Calculated properties

Calculations on SnAl5Ba5 (space group P-6m2, No. 187) with r2SCAN yield a maximum phonon energy of 39 meV.
With r²SCAN+rVV10 with HSE06 band edges, we obtain for hexagonal CdS(0001)A on top of BaMg2Bi2(0001) a valence band discontinuity ΔE_v (positive if higher in CdS) of -1.91 eV and a conduction band discontinuity ΔE_c (positive if higher in CdS) of -0.29 eV.
With r2SCAN, we obtain for Mo5Ta2Ti5 (space group C2/m, No. 12) a distance between the nearest titanium and molybdenum atoms of 2.61 Å, a distance between the nearest tantalum and molybdenum atoms of 2.63 Å and a first-neighbor distance r(Mo–Mo) of 2.65 Å.
With r2SCAN, we obtain for NiCu6Zn12 (space group R-3) a Cu NQCC (absolute value) of 14.7 MHz and a position of the highest-frequency peak in the copper NQR spectrum of 8.36 MHz.
Calculations on Ir2LaSi (space group I4_1/amd, No. 141) with r2SCAN yield a V_zz(La) of -5.07 ×10²¹ V/m², a La NQCC (absolute value) of 25.2 MHz, a position of the highest-frequency peak in the lanthanum NQR spectrum of 5.34 MHz, a V_zz(Si) of -1.99 ×10²¹ V/m² and a Si-site field-gradient asymmetry parameter of 0.14.
Calculations on the point defect Cl_i in melt-quenched amorphous Al0.5N0.5 (mean across sites) with HSE06 (remark: this method missed its lab check in oxides; a learned potential made the glass; only 1 of 6 sites gave a value) yield a vertical (Franck–Condon) -1 → 0 transition level above the VBM of 0.61 eV and an E_C − E_t, vertical transition -1 → 0 of 2.78 eV.
With r²SCAN+rVV10, we obtain for NiLiNa2H6 (space group Fm-3m, No. 225) (pressure: 6 GPa) a DOS near E_F (about ±0.2 eV) of 0.248 states/eV per atom.
With r2SCAN, we obtain for AmLa2 (space group R-3m, No. 166) an unscreened plasma energy of the conduction electrons of 2.93 eV, a lowest volume plasmon energy E_p of 9.84 eV, a plasmonic quality factor −ε_1/ε_2 at 633 nm of 0.34, a solar absorptance of an opaque sample of 36 %, a light transmittance τ_v of a 10 nm layer of 20 % and a width of the photon-energy range with hyperbolic dispersion of 0.00 eV.